orthorhombic Ba2La2Co4O11(011) surface (Pmmm), outermost layer half a plane of O, subsurface O, from the bulk band edges
functional: r2SCAN
surface electron affinity: 4.62 eV

monoclinic YMoO4(010) surface (C2/c), outermost layer 2 O, subsurface Y, from the bulk band edges
functional: HSE06
surface electron affinity: 4.48 eV

BeAg2SnS4 (I-4), (100) surface, 14.1 Å film
functional: r2SCAN
surface electron affinity: 3.93 eV

triclinic SeS (selenium monosulfide) (P1), (001)-oriented surface, outermost layer half a plane of Se, subsurface S, S, Se and S, from the bulk band edges
functional: HSE06
surface electron affinity: 3.38 eV

hexagonal CaHgO2(11-20) surface (P63/mmc), 7.1 Å thin film
functional: HISS
surface electron affinity: 1.71 eV

tetragonal BaCuSF (barium copper sulfur fluoride) (P4/nmm), (102)-oriented surface, outermost layer CuF, subsurface Ba, from the bulk band edges
functional: HSE06
surface electron affinity: 1.10 eV

triclinic C12H12Br3N2Sb(-111) surface (P-1), outermost layer H (out of CH2), subsurface H, half a plane of H, half a plane of H, CH (out of CH2) and C, from the bulk band edges
functional: HSE06
surface electron affinity: 2.44 eV

wurtzite lithium bromide(10-10) surface, 3.6 Å thin film
functional: HSE06
surface electron affinity: 1.64 eV

tetragonal ordered InAs0.5Sb0.5(110) surface (I-42d), 8.9 Å thin film
functional: LDA
surface electron affinity: 4.25 eV

orthorhombic MoO3 (molybdenum(VI) oxide) (Cmcm), (110)-oriented surface, outermost layer O, subsurface Mo, from the bulk band edges
functional: HSE06
surface electron affinity: 5.87 eV
lab value: MoO3 (Pnma): surface electron affinity = 6.4 eV

Ag2B2SeS3 (C2), (001) surface, ending in S over B, from the bulk band edges
functional: HSE06
surface electron affinity: 3.56 eV

rhombohedral V3MoO6(10-11) surface (R3), outermost layer O, subsurface V, O and V, from the bulk band edges
functional: r2SCAN+U
surface electron affinity: 4.05 eV

monoclinic Cu2ZnSiSe2S2(110) surface (C2), outermost layer half a plane of Zn, subsurface S, from the bulk band edges
functional: r2SCAN
surface electron affinity: 3.97 eV

trigonal BeZn2Se2Te(11-20) surface (P3m1), 9.9 Å thin film
functional: HSE06
surface electron affinity: 3.25 eV

rhombohedral ZnReF6(11-20) surface (R-3), 5.2 Å thin film
functional: PBEsol
surface electron affinity: 4.60 eV

rhombohedral La2CoAlO6(11-20) surface (R-3), 5.4 Å thin film
functional: BLYP
remark: doubtful
surface electron affinity: 4.46 eV